Boltzmann equation in r2SCAN predicts that Cu2InAlSe4 (I-4) has a lattice thermal conductivity anisotropy ratio κ_max/κ_min at 300 K (BTE, r2SCAN) of 1.04, a lattice thermal conductivity along the least conductive direction at 300 K (BTE, r2SCAN) of 5.07 W/(m K), a mean relative phonon linewidth at 300 K (r2SCAN) of 2.4 % and an average lattice thermal conductivity at 300 K from the Boltzmann transport equation with r2SCAN of 5.14 W/(m K).